First-principles data

When cubic Ga4As3N (space group P-43m) is calculated with RPBE, the cell volume is 166.8 Å³, the number of formula units Z is 1 and the volume per atom is 20.85 Å³.
We ran r²SCAN+U on monoclinic YbCo7F16 (space group C2) and found that its unit cell volume is 538.6 Å³ and its number of atoms in the cell is 48.
When trigonal RbKPdC2 (space group P3m1) is calculated with sX-LDA, the volume of the conventional unit cell (5 atoms) is 118.8 Å³.
When tetragonal Cs2SnF4I2 (space group I4/mmm) is calculated with PET-MAD-S 1.6+D3(BJ) (machine-learned potential), the volume of the conventional unit cell (18 atoms) is 511.8 Å³.
When Pb5Ti5O14 (space group P1) is calculated with PBEsol, the unit cell volume (24 atoms) is 313.0 Å³.
When gamma-titanium aluminide (space group P4/mmm) is calculated with EAM (force field), the cell volume V (Z = 1) is 34.78 Å³.
When InSn3 (space group I4/mmm) is calculated with rev-vdW-DF2, the unit cell volume is 218.2 Å³, the number of formula units Z is 2 and the volume per atom is 27.28 Å³.
We ran r²SCAN on VMn2Co3Ge3 (space group Pnma) and found that its conventional cell volume is 467.6 Å³ and its number of atoms in the cell is 36.
When trigonal ZrSiCSn (space group P3m1) is calculated with PBE, the volume of the unit cell (Z = 2) is 140.6 Å³ and the volume per atom is 17.57 Å³.
When NaTiSi2O6 (space group P-1) is calculated with r²SCAN+U, the unit cell volume (20 atoms) is 220.8 Å³.
When cubic Rb4NaCr3Br12 (space group Im-3m) is calculated with r²SCAN+U+rVV10, the volume of the unit cell is 1182 Å³ and the number of formula units Z is 2.
When orthorhombic Li2CdO2 (space group Fdd2) is calculated with HSE06, the unit cell volume is 436.0 Å³ and the number of atoms in the cell is 40.
When NaBaSF (space group P4/nmm) is calculated with PBEsol, the volume of the unit cell is 175.2 Å³, the number of atoms in the cell is 8 and the volume per atom is 21.90 Å³.
We ran PBEsol on trigonal EuGeP2 (space group P3m1) and found that its volume of the conventional unit cell is 105.3 Å³, its number of atoms in the cell is 4 and its volume per atom is 26.32 Å³.
When B1 barium selenide is calculated with PET-MAD-S 1.6 (machine-learned potential), the unit cell volume is 292.4 Å³ and the number of formula units Z is 4.
We ran r²SCAN on tetragonal KAuH3 (space group I4/mmm) and found that its unit cell volume (Z = 4) is 288.6 Å³.
We ran vdW-DF3-opt2 on TiSnS2Se2 (space group C2/m) and found that its conventional cell volume is 269.6 Å³ and its number of atoms in the cell is 12.
We ran HISS on NbCu (space group P63/mmc) and found that its unit cell volume is 64.87 Å³, its number of atoms in the cell is 4 and its volume per atom is 16.22 Å³.
When trirutile zinc antimonate is calculated with HSE06, the volume of the unit cell is 203.2 Å³ and the number of atoms in the cell is 18.
When orthorhombic Y4BSe3 (space group Cmmm) is calculated with HSEsol, the unit-cell volume is 356.3 Å³ and the number of formula units Z is 2.
We ran HSE06 on trigonal LiTlGeF6 (space group P312) and found that its unit cell volume is 144.0 Å³ and its number of atoms in the cell is 9.
We ran PBEsol on rhombohedral Nb6Pd7 (space group R-3m) and found that its unit-cell volume (hexagonal axes, Z = 3) is 624.9 Å³.
We ran PBE on calcite-type gallium borate (space group R-3c) and found that its cell volume (hexagonal axes, Z = 6) is 267.4 Å³.
When tetragonal Ba2SnTiO6 (space group P4/mmm) is calculated with SevenNet-0 (machine-learned potential), the volume of the unit cell (Z = 1) is 138.9 Å³.